Calculated properties

## Bi3SbTe4Br4 (Cm)
rVV10 results
volume of the conventional unit cell (Z = 2): 869.3 Å³

## BaIr2Ru (R3m, #160)
HISS results
volume of the conventional unit cell (hexagonal axes, 12 atoms): 285.1 Å³